With r2SCAN+rVV10, we obtain for Zn2GeTe4 [I-42m] an elastic stiffness constant C11 of 51.9 GPa, an elastic stiffness constant C12 of 18.7 GPa, an elastic stiffness constant C13 of 30.0 GPa, an elastic stiffness constant C33 of 53.1 GPa, an elastic stiffness constant C44 of 30.7 GPa and an elastic stiffness constant C66 of 22.4 GPa.
With r2SCAN+rVV10, we obtain for C13H18Cl2FeN4O [P1] an elastic stiffness constant C44 of 6.3 GPa, an elastic stiffness constant C55 of 6.8 GPa, an elastic stiffness constant C66 of 8.1 GPa, an elastic stiffness constant C14 of -1.0 GPa, an elastic stiffness constant C15 of 1.1 GPa and an elastic stiffness constant C16 of 0.6 GPa.
With r2SCAN+rVV10, we obtain for TlTbP2Se6 [P2_1] an elastic stiffness constant C11 of 59.5 GPa, an elastic stiffness constant C12 of 21.4 GPa, an elastic stiffness constant C13 of 19.2 GPa, an elastic stiffness constant C22 of 48.7 GPa, an elastic stiffness constant C23 of 22.6 GPa and an elastic stiffness constant C33 of 37.4 GPa.
Calculations on ordered Ga0.75Al0.25Sb [P-43m] with r2SCAN+rVV10 yield an elastic stiffness constant C11 of 88.1 GPa, an elastic stiffness constant C12 of 40.3 GPa and an elastic stiffness constant C44 of 43.2 GPa.
Calculations on La2ScGe2 [Immm] with r2SCAN meta-GGA yield an elastic stiffness constant C11 of 130 GPa, an elastic stiffness constant C12 of 38.9 GPa, an elastic stiffness constant C13 of 43.8 GPa, an elastic stiffness constant C22 of 99.3 GPa, an elastic stiffness constant C23 of 41.2 GPa and an elastic stiffness constant C33 of 116 GPa.
With r2SCAN meta-GGA, we obtain for La2CuSi2 [C2/m] an elastic stiffness constant C44 of 57.4 GPa, an elastic stiffness constant C55 of 37.5 GPa, an elastic stiffness constant C66 of 43.5 GPa, an elastic stiffness constant C15 of -17.2 GPa, an elastic stiffness constant C25 of -3.6 GPa and an elastic stiffness constant C35 of -23.4 GPa.
Calculations on CaB3O4(OH)3 [P21/c] with r2SCAN meta-GGA yield an elastic stiffness constant C11 of 139 GPa, an elastic stiffness constant C12 of 41.5 GPa, an elastic stiffness constant C13 of 60.9 GPa, an elastic stiffness constant C22 of 157 GPa, an elastic stiffness constant C23 of 49.6 GPa and an elastic stiffness constant C33 of 80.5 GPa.
Calculations on Y2PtAl6Si4 [R-3m] with r2SCAN meta-GGA yield an elastic stiffness constant C11 of 172 GPa, an elastic stiffness constant C12 of 62.7 GPa, an elastic stiffness constant C13 of 50.6 GPa, an elastic stiffness constant C33 of 159 GPa, an elastic stiffness constant C44 of 56.0 GPa and an elastic stiffness constant C14 of 12.3 GPa.
With r2SCAN meta-GGA, we obtain for Pd4AuSn [C2/m] an elastic stiffness constant C44 of 65.4 GPa, an elastic stiffness constant C55 of 40.1 GPa, an elastic stiffness constant C66 of 59.0 GPa, an elastic stiffness constant C15 of 20.5 GPa, an elastic stiffness constant C25 of 1.8 GPa and an elastic stiffness constant C35 of -10.0 GPa.
Calculations on Cs2Y2ZrSe6 [C2/m] with r2SCAN+rVV10 yield an elastic stiffness constant C44 of 16.0 GPa, an elastic stiffness constant C55 of 15.1 GPa, an elastic stiffness constant C66 of 26.2 GPa, an elastic stiffness constant C15 of -7.5 GPa, an elastic stiffness constant C25 of 6.7 GPa and an elastic stiffness constant C35 of -0.7 GPa.
With r2SCAN meta-GGA, we obtain for LaFeCo2 [R-3m] an elastic stiffness constant C11 of 140 GPa, an elastic stiffness constant C12 of 92.9 GPa, an elastic stiffness constant C13 of 37.5 GPa, an elastic stiffness constant C33 of 157 GPa, an elastic stiffness constant C44 of 10.9 GPa and an elastic stiffness constant C14 of 6.3 GPa.
Calculations on antifluorite rubidium sulfide [Fm-3m] with r2SCAN+rVV10 yield an elastic stiffness constant C11 of 30.7 GPa, an elastic stiffness constant C12 of 12.7 GPa and an elastic stiffness constant C44 of 6.6 GPa.
Calculations on C22H36MnN6O12 [P-1] with r2SCAN+rVV10 yield an elastic stiffness constant C45 of -0.4 GPa, an elastic stiffness constant C46 of 2.4 GPa and an elastic stiffness constant C56 of 0.0 GPa.
With r2SCAN meta-GGA, we obtain for Y4PS3 [Cmmm] an elastic stiffness constant C11 of 164 GPa, an elastic stiffness constant C12 of 27.7 GPa, an elastic stiffness constant C13 of 88.5 GPa, an elastic stiffness constant C22 of 225 GPa, an elastic stiffness constant C23 of 29.5 GPa and an elastic stiffness constant C33 of 168 GPa.
With r2SCAN meta-GGA, we obtain for La2FePt3Ge4 [P-4m2] an elastic stiffness constant C11 of 194 GPa, an elastic stiffness constant C12 of 77.2 GPa, an elastic stiffness constant C13 of 108 GPa, an elastic stiffness constant C33 of 166 GPa, an elastic stiffness constant C44 of 52.9 GPa and an elastic stiffness constant C66 of 19.8 GPa.
With r2SCAN meta-GGA, we obtain for MoCrAl2B2 [Amm2] an elastic stiffness constant C11 of 424 GPa, an elastic stiffness constant C12 of 131 GPa, an elastic stiffness constant C13 of 134 GPa, an elastic stiffness constant C22 of 371 GPa, an elastic stiffness constant C23 of 146 GPa and an elastic stiffness constant C33 of 317 GPa.
With r2SCAN meta-GGA, we obtain for NiPdZn2 [P4/mmm] an elastic stiffness constant C11 of 234 GPa, an elastic stiffness constant C12 of 111 GPa, an elastic stiffness constant C13 of 148 GPa, an elastic stiffness constant C33 of 195 GPa, an elastic stiffness constant C44 of 102 GPa and an elastic stiffness constant C66 of 75.1 GPa.
With r2SCAN meta-GGA, we obtain for Y5MgIn3 [P6_3/mcm] an elastic stiffness constant C11 of 113 GPa, an elastic stiffness constant C12 of 45.4 GPa, an elastic stiffness constant C13 of 24.1 GPa, an elastic stiffness constant C33 of 103 GPa and an elastic stiffness constant C44 of 39.1 GPa.
Calculations on Ba3Mg2Au4 [C2/m] with r2SCAN meta-GGA yield an elastic stiffness constant C44 of 11.7 GPa, an elastic stiffness constant C55 of 13.9 GPa, an elastic stiffness constant C66 of 19.8 GPa, an elastic stiffness constant C15 of 5.3 GPa, an elastic stiffness constant C25 of -0.5 GPa and an elastic stiffness constant C35 of 1.0 GPa.
Calculations on C12H19BiN2O4S [Pc] with r2SCAN+rVV10 yield an elastic stiffness constant C11 of 18.1 GPa, an elastic stiffness constant C12 of 3.5 GPa, an elastic stiffness constant C13 of 4.1 GPa, an elastic stiffness constant C22 of 21.3 GPa, an elastic stiffness constant C23 of 5.2 GPa and an elastic stiffness constant C33 of 16.3 GPa.
Calculations on SnSbO4 [Cmmm] with r2SCAN meta-GGA yield an elastic stiffness constant C11 of 361 GPa, an elastic stiffness constant C12 of 16.0 GPa, an elastic stiffness constant C13 of 154 GPa, an elastic stiffness constant C22 of 374 GPa, an elastic stiffness constant C23 of 121 GPa and an elastic stiffness constant C33 of 398 GPa.
Calculations on Ti2CrPt2CuAl2 [P-4m2] with r2SCAN meta-GGA yield an elastic stiffness constant C11 of 322 GPa, an elastic stiffness constant C12 of 96.9 GPa, an elastic stiffness constant C13 of 146 GPa, an elastic stiffness constant C33 of 254 GPa, an elastic stiffness constant C44 of 109 GPa and an elastic stiffness constant C66 of 65.7 GPa.
With r2SCAN meta-GGA, we obtain for Co2Rh [C2/m] an elastic stiffness constant C44 of 135 GPa, an elastic stiffness constant C55 of 89.4 GPa, an elastic stiffness constant C66 of 127 GPa, an elastic stiffness constant C15 of -38.8 GPa, an elastic stiffness constant C25 of 20.7 GPa and an elastic stiffness constant C35 of 33.2 GPa.
With r2SCAN meta-GGA, we obtain for SrAu4Si2 [Cmmm] an elastic stiffness constant C11 of 156 GPa, an elastic stiffness constant C12 of 91.2 GPa, an elastic stiffness constant C13 of 39.1 GPa, an elastic stiffness constant C22 of 142 GPa, an elastic stiffness constant C23 of 88.1 GPa and an elastic stiffness constant C33 of 145 GPa.
Calculations on BaPt2GeBi [P2_1/m] with r2SCAN meta-GGA yield an elastic stiffness constant C44 of 30.7 GPa, an elastic stiffness constant C55 of 34.9 GPa, an elastic stiffness constant C66 of 26.5 GPa, an elastic stiffness constant C25 of -6.6 GPa and an elastic stiffness constant C35 of 4.9 GPa.
With r2SCAN meta-GGA, we obtain for MgRh2In [P4/mmm] an elastic stiffness constant C11 of 268 GPa, an elastic stiffness constant C12 of 77.8 GPa, an elastic stiffness constant C13 of 114 GPa, an elastic stiffness constant C33 of 238 GPa, an elastic stiffness constant C44 of 95.4 GPa and an elastic stiffness constant C66 of 60.2 GPa.
With r2SCAN meta-GGA, we obtain for NiIr5 [Cm] an elastic stiffness constant C44 of 164 GPa, an elastic stiffness constant C55 of 140 GPa, an elastic stiffness constant C66 of 118 GPa, an elastic stiffness constant C15 of -42.3 GPa, an elastic stiffness constant C25 of -5.4 GPa and an elastic stiffness constant C35 of 33.7 GPa.
With r2SCAN+rVV10, we obtain for AgMgGaTe3 [Cm] an elastic stiffness constant C44 of 17.5 GPa, an elastic stiffness constant C55 of 16.3 GPa, an elastic stiffness constant C66 of 9.2 GPa, an elastic stiffness constant C15 of -2.6 GPa, an elastic stiffness constant C25 of -5.0 GPa and an elastic stiffness constant C35 of 5.5 GPa.
Calculations on ScRh3Si7 [R-3c] with r2SCAN meta-GGA yield an elastic stiffness constant C11 of 307 GPa, an elastic stiffness constant C12 of 102 GPa, an elastic stiffness constant C13 of 109 GPa, an elastic stiffness constant C33 of 300 GPa, an elastic stiffness constant C44 of 113 GPa and an elastic stiffness constant C14 of -3.8 GPa.
With r2SCAN meta-GGA, we obtain for CaYCuSeS2 [Cmcm] (remark: elastically unstable) an elastic stiffness constant C11 of 146 GPa, an elastic stiffness constant C12 of 35.5 GPa, an elastic stiffness constant C13 of 19.7 GPa, an elastic stiffness constant C22 of 84.1 GPa, an elastic stiffness constant C23 of 29.1 GPa and an elastic stiffness constant C33 of 100 GPa.
With r2SCAN meta-GGA, we obtain for NbCr [Pm-3m] an elastic stiffness constant C11 of 318 GPa, an elastic stiffness constant C12 of 109 GPa and an elastic stiffness constant C44 of 36.6 GPa.
Calculations on aluminum monoxycarbide (Al2CO) [I-42d] with r2SCAN meta-GGA yield an elastic stiffness constant C11 of 214 GPa, an elastic stiffness constant C12 of 152 GPa, an elastic stiffness constant C13 of 124 GPa, an elastic stiffness constant C33 of 282 GPa, an elastic stiffness constant C44 of 134 GPa and an elastic stiffness constant C66 of 149 GPa.